Calculated properties

1. tetragonal HgZnSe2 (P-4m2): HSE06 + spin-orbit coupling Seebeck coefficient at zero doping and T = 600 K -524 μV K⁻¹, Seebeck coefficient at zero doping and T = 900 K -348 μV K⁻¹